Calculated properties

Cu₂InAlSe₄ (P3̄m1); PBE; cell volume (8 atoms): 199.0 Å³; volume per atom: 24.87 Å³
MgZnGe (F4̄3m); r²SCAN; cell volume: 222.1 Å³; number of formula units Z: 4; volume per atom: 18.51 Å³
Mg2PbSiPAs3 (P1); PET-OMAD-S (machine-learned potential); cell volume (Z = 1): 202.8 Å³
SnGe4Si3 (I-42m); HSE06; cell volume: 367.2 Å³; number of formula units Z: 2